First-principles data

| compound | symmetry | method | remark | net magnetic moment per formula unit [μB] |
|---|---|---|---|---|
| AgMg2InTe4 | Pmn21 | r2SCAN+rVV10 | - | 0.00 |
| 4Hb-tantalum(IV) sulfide | - | r2SCAN+rVV10 | - | 0.00 |
| cubic ZrZn3 | Pm-3m, No. 221 | PBEsol | - | 0.00 |
| orthorhombic SrYHf2N4 | Imma, No. 74 | r2SCAN | - | 0.00 |
| tetragonal Mg2SnS4 | P4122, No. 91 | r2SCAN+rVV10 | - | 0.00 |
| hexagonal SrPb4(PO4)3(OH) | P63, No. 173 | r2SCAN | - | 0.00 |
| trigonal Li4Zn2F9 | P-3c1, No. 165 | r2SCAN | - | 1.00 |
| monoclinic C14H12F2MnO6 | P21/c, No. 14 | r2SCAN+rVV10 | - | 0.00 |
| monoclinic RuCo3 | C2/m, No. 12 | PBEsol | another spin order may be lower | 4.65 |
| CeMn3Ru4O12 | Im-3 | r2SCAN+U | - | 9.0 |
| Ba2NpF8 | C2/m | r2SCAN | - | 3.00 |
| Zn15Co16TiS32 | P-4 | r2SCAN | - | 2.00 |